Computed values

According to r2SCAN meta-GGA, Sc₅Pd₄Pt in P4/mmm, tetragonal has a mean Bader basin volume (Sc) of 10.7 Å³, a mean Bader basin volume (Pd) of 24.7 Å³ and a mean Bader basin volume (Pt) of 25.9 Å³.
At the r2SCAN meta-GGA level, Sc12Pt6Bi in Im-3 shows a mean Bader basin volume (Sc) of 14.7 Å³, a mean Bader basin volume (Pt) of 31.2 Å³ and a mean Bader basin volume (Bi) of 43.5 Å³.
At the r2SCAN meta-GGA level, HoPaN₂Se in I4mm, tetragonal shows an electrons per atom (filled shells, N 2p) of 3.8, a band centre from the valence band top (filled shells, N 2p) of -2.29 eV, an electrons per atom (filled shells, Se 4p) of 4.7 and a band centre from the valence band top (filled shells, Se 4p) of -1.71 eV.
According to r2SCAN meta-GGA, CaNi₂Al₃ in P6/mmm, hexagonal has an interband ε2 (3 eV) of 14 and an interband ε2 (5 eV) of 7.4.
According to HSE06 hybrid DFT, CaSnN₂O₈ in C2/m, monoclinic has a mean distance from the N site to its 4 nearest neighbours of 1.360 Å.
According to r2SCAN+U, Ba₂V₃O₈(OH) in P2₁/m, monoclinic has a theoretical band gap of 1.65 eV.
According to MACE-MPA-0 (machine-learned potential), Sc₂BC₂ in I4/mmm, tetragonal ((001) in-plane biaxial strain of +1.5%, no out-of-plane cell relaxation) has an energy relative to the unstrained cell of 6.130 meV/atom and a mean in-plane stress, positive in tension of 5.375 GPa.
According to r2SCAN meta-GGA, L10 PdCd has a nearest neighbours (Pd–Cd) of 2.82 Å.